Computed values

When the Er-Ni-Ru compound ErNiRu (space group Imma, orthorhombic) is calculated with r2SCAN meta-GGA (remark: 4f levels left out), the calculated VBM–CBM gap is 0.00 eV.
When Ta₂Ge (tantalum germanide) (space group I4/mcm, tetragonal) is calculated with PBEsol + SOC, the a-axis plasma energy is 2.4 eV and the plasma frequency ωp along c is 2.9 eV.
When conduction electrons in baddeleyite-type niobium oxynitride (space group P2₁/c, monoclinic) is calculated with HSE06 + SOC, the Seebeck coefficient α for a doping density of 1e+18/cm³ at 900 K is -776 μV/K, the Seebeck coefficient α for a doping density of 1e+19/cm³ at 900 K is -578 μV/K, the Seebeck coefficient α for a doping density of 1e+20/cm³ at 900 K is -383 μV/K and the Seebeck coefficient α for a doping density of 1e+21/cm³ at 900 K is -206 μV/K.
We ran r2SCAN+U on NiIrF₆ (nickel iridium fluoride) (space group R-3, rhombohedral) and found that its ⟨q_Bader⟩(Ni) is 1.55 e, its ⟨q_Bader⟩(Ir) is 2.21 e and its ⟨q_Bader⟩(F) is -0.63 e.